First-principles data

MnScSe12Ti4 (space group P-31m) was studied in r2SCAN+rVV10, where its unit cell volume equals 396.7 Å³, its number of atoms in the cell equals 18 and its volume per atom equals 22.04 Å³.
GeHfNbO16SmZr4 (space group P2) was studied in r2SCAN, where its unit cell volume equals 287.8 Å³, its number of atoms in the cell equals 24 and its volume per atom equals 11.99 Å³.
Within PET-OMat-S (machine-learned potential), CuGaNi (space group P3m1) is found to have a unit-cell volume (Z = 1) of 37.95 Å³.
Within PET-OMAD-S (machine-learned potential), Hf2N6NbV3 (space group P-6m2) is found to have a unit cell volume (Z = 1) of 116.4 Å³.
Within WC, AlO6Sr2W (space group Fm-3m) is found to have a cell volume of 462.5 Å³ and a number of atoms in the cell of 40.
ordered In0.5GaAl0.5Se3 (space group Cm) was studied in PBE, where its cell volume V (20 atoms) equals 520.8 Å³.
Within r2SCAN, Co3CuAl3 (space group R3m) is found to have a unit cell volume (hexagonal axes, 21 atoms) of 266.2 Å³.
Within MACE-MPA-0 (machine-learned potential), orthorhombic zinc germanium nitride (space group Pna2_1) is found to have a unit-cell volume (Z = 4) of 189.5 Å³ and a volume per atom of 11.84 Å³.
ordered Sc0.75Al0.25N (space group Pm-3m) was studied in PBEsol, where its unit cell volume (8 atoms) equals 84.52 Å³ and its volume per atom equals 10.57 Å³.
Within PET-OMat-S+D3(BJ) (machine-learned potential), C3Ge (space group P-6m2) is found to have a volume of the conventional unit cell of 50.95 Å³ and a number of formula units Z of 1.
Within rVV10, NbS2Se2Ta (space group P3m1) is found to have a unit cell volume of 129.4 Å³ and a number of formula units Z of 1.
Within r2SCAN, Al2Ni3Si3 (space group Pmmn) is found to have a volume of the conventional unit cell of 206.2 Å³ and a number of formula units Z of 2.
Within BEEF-vdW, MnFe2Si3 (space group Cmmm) is found to have a unit cell volume of 160.4 Å³ and a number of atoms in the cell of 12.
Mn2BrCl4 (space group Fdd2) was studied in r2SCAN+U+rVV10, where its unit cell volume (Z = 8) equals 1345 Å³.
Within PBE, Au4KSn2 (space group I4/mcm) is found to have a conventional cell volume of 689.9 Å³, a number of formula units Z of 4 and a volume per atom of 24.64 Å³.
Within HSE06+D3, As3Li2Rb3Si (space group C2/m) is found to have a conventional cell volume of 876.2 Å³ and a number of atoms in the cell of 36.